{"formula": "CaRh2", "sg": "#194", "xc": "DFT-r2SCAN", "mean Bader basin volume V_Bader of Ca [Å3]": 12.6, "mean Bader basin volume V_Bader of Rh [Å3]": 20.0}
{"formula": "Na3SrEu2Bi3", "sg": "#38", "xc": "DFT-HSE06", "calculated min. direct gap [eV]": 0.82}
{"formula": "PtSSe", "sg": "R-3m", "case": "sheet, 2 layers", "xc": "HSE06+D3", "cleavage energy [J/m2]": 0.37}
{"formula": "KNa2RhBr6", "sg": "#146", "xc": "r2SCAN+rVV10", "calculated bandgap energy [eV]": 1.98}
{"formula": "BiMn3(BO3)4", "sg": "#5", "case": "at 600 K", "xc": "r2SCAN+U", "frequency ω at which the normalized cumulative κL reaches 50% [cm⁻¹]": 73, "frequency ω at which the normalized cumulative κL reaches 90% [cm⁻¹]": 400}
{"formula": "Ga7AlP8", "sg": "#8", "case": "neutral P vacancy (V_P) (site 1 of 8), 32-atom cell, from the pure elements", "xc": "DFT-HSE06", "remark": "doubtful: it includes the strain energy of another functional's geometry", "ΔEf [eV]": 2.97}
{"formula": "2D heterostructure WSTe/HfSeS", "xc": "r2SCAN+rVV10", "remark": "unreliable, as it has next to no gap", "Eb [meV/Å^2]": 16.20, "interlayer distance [Å]": 3.644, "interface dipole Δ [eV]": -0.305}
{"formula": "Sr3As4", "sg": "#43", "case": "hole carriers", "xc": "r2SCAN+SOC", "remark": "The undoped crystal's own electrons and holes change the coefficient by 10 μV/K or more up to 10¹⁸ per cm³ at 600 K and up to 10¹⁹ at 900 K, and the second set's often at heavier doping and lower temperature too. Those values, of which some even have their sign reversed, hang on the gap, and on giving electrons and holes the same relaxation time. r2SCAN usually makes a gap too narrow. HSE06 gives these bands a gap of 1.12 eV", "thermoelectric power at 300 K and a carrier density of 1e+18 cm⁻³ [μV K⁻¹]": 622, "thermoelectric power at 300 K and a carrier density of 1e+19 cm⁻³ [μV K⁻¹]": 424, "thermoelectric power at 300 K and a carrier density of 1e+20 cm⁻³ [μV K⁻¹]": 230, "thermoelectric power at 300 K and a carrier density of 1e+21 cm⁻³ [μV K⁻¹]": 60}
{"formula": "GaBiTe2", "sg": "#166", "xc": "DFT (LDA)", "remark": "without LO-TO splitting", "highest optical phonon frequency at Γ [cm⁻¹]": 125}
{"formula": "ZrTiAg", "sg": "#107", "case": "+1% uniaxial strain along [100]", "xc": "DFT-PBEsol", "lowest Γ-point phonon frequency excluding acoustic modes (imaginary reported as negative) [cm⁻¹]": 125.4}
{"formula": "Nb3TeBr3Cl4", "sg": "#156", "xc": "r2SCAN+rVV10", "volume [Å³ per atom]": 26.0}
{"formula": "(101) AgAl5Se8 surface", "sg": "#111", "case": "Se-terminated, with Se and 2 Al beneath", "xc": "r2SCAN+rVV10", "unoccupied surface-state position below the conduction band edge [eV]": 0.17, "mean in-plane tensile surface stress [N/m]": 0.5}